Simulation summary

Calculations on PbAg2GeO4 (space group I222) (pressure: 4 GPa) with HSE06 yield an effective mass of electrons of 0.66 m_e. Calculations on the (100) facet of Sc6Rh7Al16 intermetallic (space group Fm-3m) (Sc4Rh3 termination above 4 Al) with r2SCAN yield a work function Φ of 3.3 eV. With r2SCAN, we obtain for Zn2P2S7 (space group C2) a ⟨ħω_LO⟩ of 34 meV. With r2SCAN+rVV10, we obtain for K2TiO2Se (space group Cmcm) a magnetization M of 0.0 μB per atom. Calculations on zirconium tin oxide (Zr3SnO8) (space group Pmmm) with DD-r2SCANH with spin-orbit coupling yield a calculated bandgap energy of 5.1 eV. Calculations on Mg3NbPt12 intermetallic (space group P4/mmm) with r2SCAN yield an intraband plasma frequency of 4.02 eV, a Fermi velocity vF (rms) of 3.61 ×10⁵ m/s, a product of electrical resistivity ρ and carrier mean free path λ of 12.0 ×10⁻¹⁶ Ω m², a minimum unscreened plasma frequency of 3.14 eV, a maximum plasma energy ħω_p of 4.40 eV and a product of resistivity and electron mean free path along the most favourable axis of 10.0 ×10⁻¹⁶ Ω m². Calculations on EuGe2O5 (space group C2/c) with r2SCAN yield a nearest-neighbour Ge–O distance of 1.77 Å and a nearest-neighbour Eu–O distance of 2.43 Å. Calculations on LaBi2O4Br (space group P4/mmm) (+0.8% strain applied along the [100] axis) with DD-r2SCANH yield a calculated bandgap energy of 2.6 eV.